Calculated properties

Q: What does vdW-DF-cx give for Hg2Ta3S6 (P-6m2)?
A: The unit cell volume is 230.6 Å³ and the number of formula units Z is 1.

Q: What does HSE06 give for K2Ti2O5 (C2/m)?
A: The unit cell volume is 281.9 Å³ and the number of atoms in the cell is 18.

Q: What does r2SCAN give for Ra2Ge (Fm-3m)?
A: The unit cell volume is 562.6 Å³ and the number of atoms in the cell is 12.

Task: estimate the PBEsol result for Ti5W (Amm2).
Answer: unit cell volume 194.9 Å³, number of atoms in the cell 12 and volume per atom 16.24 Å³

Task: estimate the r2SCAN result for FeCo6Si3 (P21/m).
Answer: unit cell volume (20 atoms) 213.8 Å³

Q: What does HISS give for RbBe2F5 (C2)?
A: The unit cell volume (Z = 2) is 236.5 Å³ and the volume per atom is 14.78 Å³.

Q: What does SevenNet-l3i5 (machine-learned potential) give for ZrTi2PtO (I4/mcm)?
A: The unit cell volume (20 atoms) is 300.5 Å³.

Task: estimate the r2SCAN result for NiBeP (F-43m).
Answer: unit cell volume 134.6 Å³ and number of atoms in the cell 12

Task: estimate the r2SCAN result for SnCu2Zn3O6 (P31m).
Answer: unit cell volume (12 atoms) 149.9 Å³

Task: estimate the r2SCAN+rVV10 result for Mg2GeSe4 (I-4).
Answer: unit cell volume 360.9 Å³ and number of formula units Z 2

Task: estimate the SevenNet-l3i5 (machine-learned potential) result for Y2Si2S7 (C2/m).
Answer: unit cell volume (22 atoms) 548.9 Å³

Q: What does rev-vdW-DF2 give for LaHfAs2 (R-3m)?
A: The unit cell volume (hexagonal axes, Z = 3) is 288.0 Å³ and the volume per atom is 24.00 Å³.

Task: estimate the PET-OMAD-S (machine-learned potential) result for BaMgAl2 (C2/m).
Answer: unit cell volume 228.6 Å³ and number of atoms in the cell 8

Task: estimate the PBE result for ordered Sn0.25Si0.75C (P-43m).
Answer: unit cell volume 94.36 Å³ and number of atoms in the cell 8

Q: What does PET-OMat-S (machine-learned potential) give for K (Fm-3m)?
A: The unit cell volume is 294.4 Å³ and the number of atoms in the cell is 4.

Task: estimate the r2SCAN result for Ti13Mo6N21 (P-31m).
Answer: unit cell volume 395.6 Å³ and number of atoms in the cell 40

Q: What does SevenNet-l3i5 (machine-learned potential) give for ZnCdO2 (P-4m2)?
A: The unit cell volume is 58.39 Å³, the number of formula units Z is 1 and the volume per atom is 14.60 Å³.

Q: What does r2SCAN give for LaVMnB6 (Imm2)?
A: The unit cell volume (18 atoms) is 177.7 Å³.

Q: What does MACE-MPA-0 (machine-learned potential) give for Fe5Co2Pt2Ni (P2/m)?
A: The unit cell volume (10 atoms) is 126.8 Å³.

Task: estimate the r2SCAN result for Mg2CdS3 (C2/m).
Answer: unit cell volume 444.2 Å³ and number of formula units Z 4

Q: What does r2SCAN give for Mg3ZnGaTaO8 (R3m)?
A: The unit cell volume (hexagonal axes, Z = 3) is 454.0 Å³.

Q: What does r2SCAN give for Sr2PdGa3 (P-6m2)?
A: The unit cell volume is 151.7 Å³, the number of formula units Z is 1 and the volume per atom is 25.28 Å³.

Q: What does PBE0 give for Y2Mo4O15 (P21/c)?
A: The unit cell volume (Z = 2) is 680.4 Å³.

Q: What does r2SCAN give for Hf4Ta2C3As3 (C2/c)?
A: The unit cell volume is 728.2 Å³, the number of atoms in the cell is 48 and the volume per atom is 15.17 Å³.